Simulation summary

[r2SCAN, against HSE06's band edges] Al7GaO12 (R-3, rhombohedral), Li at an interstitial site (Li_{i}): donor transition level below the conduction band minimum = 1.11 eV, ionisation energy of the defect's deepest level with respect to the closer band edge = 1.11 eV
[r2SCAN+rVV10, against HSE06's band edges] Au2Se3O10 (Cmc2_1, orthorhombic), Nb-on-Se substitution (NbSe): donor transition level below the conduction band minimum = 0.67 eV, ionisation energy of the defect's deepest level with respect to the closer band edge = 0.67 eV
[r2SCAN, against HSE06's band edges] BiY3O6 (R-3, rhombohedral), Pd at an interstitial site (Pd_{i}): donor transition level below the conduction band minimum = 2.85 eV, acceptor energy level EA measured from the top of the valence band = 2.26 eV, ionisation energy of the defect's deepest level with respect to the closer band edge = 1.58 eV
[r2SCAN, against HSE06's band edges] rutile (TiO2), Ni at an interstitial site (Ni_{i}): donor transition level below the conduction band minimum = 0.31 eV, ionisation energy of the defect's deepest level with respect to the closer band edge = 1.59 eV
[a hydrogen-like model (on r2SCAN+rVV10's band mass)] luzonite-type GaIn3As4 (P-43m, cubic), Zn at an interstitial site (Zn_{i}) (remark: a hydrogen-like estimate): donor transition level below the conduction band minimum = 0.00 eV, ionisation energy of the defect's deepest level with respect to the closer band edge = 0.01 eV
[r2SCAN, against HSE06's band edges] Ruddlesden-Popper Ti2Ca3O7, Na-on-Ca substitution (NaCa): donor transition level below the conduction band minimum = 3.10 eV, ionisation energy of the defect's deepest level with respect to the closer band edge = 0.96 eV, acceptor energy level EA measured from the top of the valence band = 0.96 eV